First-principles data

At the r²SCAN level, RhPtP in F-43m shows a free-carrier plasma frequency of 4.84 eV, an RMS Fermi velocity of 4.04 ×10⁵ m/s and an electrical resistivity times electron MFP of 13.0 ×10⁻¹⁶ Ω m².
According to r²SCAN, Li4ZnAl3 in P-4m2 has a free-carrier plasma frequency of 5.48 eV, an RMS Fermi velocity of 10.1 ×10⁵ m/s, an electrical resistivity times electron MFP of 17.4 ×10⁻¹⁶ Ω m², a minimum plasma frequency of 5.30 eV, a maximum Drude plasma frequency of 5.56 eV and a ρλ along the most favorable axis of 16.6 ×10⁻¹⁶ Ω m².
At the r²SCAN level, ZrNb3C4 in Cmmm shows a free-carrier plasma frequency of 5.84 eV, an RMS Fermi velocity of 6.76 ×10⁵ m/s, an electrical resistivity times electron MFP of 10.2 ×10⁻¹⁶ Ω m², a minimum plasma frequency of 5.77 eV, a maximum Drude plasma frequency of 5.89 eV and a ρλ along the most favorable axis of 9.83 ×10⁻¹⁶ Ω m².
According to r²SCAN, AgAu4 in I4/m has a free-carrier plasma frequency of 8.02 eV, an RMS Fermi velocity of 12.9 ×10⁵ m/s, an electrical resistivity times electron MFP of 10.1 ×10⁻¹⁶ Ω m², a minimum plasma frequency of 7.90 eV, a maximum Drude plasma frequency of 8.08 eV and a ρλ along the most favorable axis of 9.87 ×10⁻¹⁶ Ω m².